DFT results

[r2SCAN+rVV10 with HSE06 band edges] Cr(110) on B2O3(01−11) (trigonal boria structure): Φ_Bn = 3.28 eV